Simulation summary

DFT (r2SCAN) gives KLaO₂ (P6₃/mmc) an electron effective mass m* of 0.99 mₑ. DFT (r2SCAN) predicts that TlGaTeO₆ (P-31c) has an electron effective mass m* of 0.19 mₑ. DFT (r2SCAN) predicts that Na₂CaHfO₄ (P2/m) has an electron effective mass m* of 1.00 mₑ. r2SCAN+rVV10 gives C₁₃H₁₁BF₂N₂O (P-1) an electron effective mass m* of 22.00 mₑ. r2SCAN+rVV10 gives Ca₂SnI₆ (R-3m) an electron effective mass m* of 0.40 mₑ. TASK predicts that TlAlF₆ (R-3) has an electron effective mass m* of 0.99 mₑ. DFT (r2SCAN) gives LaAlBr6 (Fm-3m) an electron effective mass m* of 0.52 mₑ. vdW-DF-cx gives YLuTa₂S₈ (P2/m) ((1,1) superlattice) (remark: doubtful: the gap is so narrow that the bands may be inverted) an electron effective mass m* of 0.30 mₑ. hybrid DFT (HSE06) predicts that Ga₂Al₂BAs₅ (R3m) has an electron effective mass m* of 0.13 mₑ. DFT (PBEsol) gives In2Ga3P5 (Imm2) (-0.8% biaxial strain in the (100) plane) an electron effective mass m* of 0.09 mₑ. TASK predicts that MgCu₂SiS₂Se₂ (Fmm2) has an electron effective mass m* of 0.35 mₑ. DFT (r2SCAN) gives Y₂SeF₄ (R-3m) an electron effective mass m* of 0.56 mₑ. DFT (r2SCAN) predicts that CsCO₂N₅ (C2/c) has an electron effective mass m* of 34.00 mₑ. r2SCAN+rVV10 gives TbErCl₆ (C2) an electron effective mass m* of 1.30 mₑ. r2SCAN+rVV10 gives Ba₄PbBr₁₀ (Immm) an electron effective mass m* of 1.30 mₑ. DFT (PBEsol) predicts that MgZrRhIn (F-43m) has an electron effective mass m* of 0.73 mₑ. HSE06 with spin-orbit coupling where it matters, over all directions predicts that Ga₂Al₇As₉ (P6₃cm) (carriers: electrons) has an electron effective mass m* of 0.34 mₑ. DFT (r2SCAN) gives CdZn4SSe4 (I-4m2) an electron effective mass m* of 0.13 mₑ. r2SCAN+rVV10 gives Cs2PbPdCl6 (Fm-3m) an electron effective mass m* of 2.30 mₑ. r2SCAN+rVV10 predicts that antifluorite rubidium sulfide (Fm-3m) has an electron effective mass m* of 0.36 mₑ. r2SCAN+U+rVV10 gives Pb₂FeO₂BrCl (Cm) an electron effective mass m* of 0.43 mₑ. r2SCAN+rVV10 predicts that C₆H₁₆Br₄N₂Pb (P2₁/c) has an electron effective mass m* of 0.51 mₑ. r2SCAN+rVV10 gives CdZnSe2 (R3m) an electron effective mass m* of 0.12 mₑ. r2SCAN+rVV10 predicts that C₈H₄Br₂O₂ (C2/c) has an electron effective mass m* of 3.80 mₑ.